Calculated properties

Compound & Space group & Theory & Phonon-limited resistivity at 300 K along the most conductive direction (r2SCAN, with any spin-orbit correction) [μΩ·cm] \\
\hline
Sc2Ti2N3 & C2/m & r²SCAN & 34.06 \\
Ca1 S3 Y2 & #164 & r²SCAN & 36.56 \\
Cu7 Ni1 & #225 & r²SCAN & 2.78 \\